Computed values

Crystal  Symmetry  Case  Theory  Result
In2GaAsSb2  P3m1  -  SG4  lowest optical phonon at the zone centre (negative if imaginary) 23.19 cm⁻¹
WGe2  I4/mmm  -1% uniaxial strain along [110]  r2SCAN  lowest optical phonon at the zone centre (negative if imaginary) 166.1 cm⁻¹
HfZrNbTe6  P3m1  (0001) plane strained biaxially by -1.6%  rVV10  lowest optical phonon at the zone centre (negative if imaginary) 19.95 cm⁻¹
TiZn2Si  P4/mmm  (001) plane strained biaxially by +2%  HSEsol  lowest optical phonon at the zone centre (negative if imaginary) 157.8 cm⁻¹
cubic RbMgCl3  -  (110) in-plane biaxial strain of +1%, no out-of-plane cell relaxation  PET-OMAD-S+D3(BJ) (machine-learned potential)  lowest optical phonon at the zone centre (negative if imaginary) 67.92 cm⁻¹
Pb2HgSn3Se6  C2/m  -3% uniaxial strain along [010]  PBEsol  lowest optical phonon at the zone centre (negative if imaginary) 28.35 cm⁻¹
ordered Hf0.5Zr0.5STe  Cm  -  HSE06+D3(BJ)  lowest optical phonon at the zone centre (negative if imaginary) 65.68 cm⁻¹
Ta4Nb3  P6/mmm  (0001) plane strained biaxially by -1.2%  PBEsol  lowest optical phonon at the zone centre (negative if imaginary) 81.74 cm⁻¹
ordered TaSi1.5Ge0.5C2  I-4m2  (110) plane strained biaxially by -3%  r2SCAN  lowest optical phonon at the zone centre (negative if imaginary) 51.56 cm⁻¹
W2Nb2CN  P3m1  -  PBEsol  lowest optical phonon at the zone centre (negative if imaginary) 70.59 cm⁻¹
VCu3  Pm-3m  constrained to the VIr3 lattice  MACE-MPA-0 (machine-learned potential)  lowest optical phonon at the zone centre (negative if imaginary) 105.4 cm⁻¹
KN3  P4/mmm  -  PET-MAD-S 1.6 (machine-learned potential)  lowest optical phonon at the zone centre (negative if imaginary) 97.86 cm⁻¹
Cu2TiCl6  R3  constrained to the Cu2SnCl6 lattice  r²SCAN+D3(BJ)  lowest optical phonon at the zone centre (negative if imaginary) 59.64 cm⁻¹
ordered Hg0.2Zn0.8Se0.4Te0.6  R3m  -  r2SCAN  lowest optical phonon at the zone centre (negative if imaginary) 22.25 cm⁻¹
ZnTe  F-43m  sheared by +4.5% between the [001] and [110] axes  PBEsol  lowest optical phonon at the zone centre (negative if imaginary) 177.0 cm⁻¹
HfNbPtS6  P3m1  constrained to the HfTiPtS6 lattice  rVV10  lowest optical phonon at the zone centre (negative if imaginary) 25.24 cm⁻¹
MgCoSb  F-43m  -  HISS  lowest optical phonon at the zone centre (negative if imaginary) 197.0 cm⁻¹
PbCdSn2Te4  P2/m  under uniaxial strain of -2.4% in the [001] direction  PET-OMat-S (machine-learned potential)  lowest optical phonon at the zone centre (negative if imaginary) 15.70 cm⁻¹
Ga5P4Sb  R3m  at 3 GPa  SG4  lowest optical phonon at the zone centre (negative if imaginary) 35.67 cm⁻¹
RbSrBi  P4/nmm  -  PET-OMat-S (machine-learned potential)  lowest optical phonon at the zone centre (negative if imaginary) 29.08 cm⁻¹
MgY2SiO6  I4/m  -  PBEsol  lowest optical phonon at the zone centre (negative if imaginary) -170.8 cm⁻¹; mean electronic relative permittivity 4.343; long-wavelength refractive index (mean over directions) 2.084; birefringence (extraordinary less ordinary index) 0.110
SnSeTe  P-3m1  -  LDA  lowest optical phonon at the zone centre (negative if imaginary) 37.63 cm⁻¹
TiSnPtS6  R3  under 8 GPa  rVV10  lowest optical phonon at the zone centre (negative if imaginary) -71.04 cm⁻¹
TiTa3  Immm  under 8 GPa  r2SCAN  lowest optical phonon at the zone centre (negative if imaginary) 65.74 cm⁻¹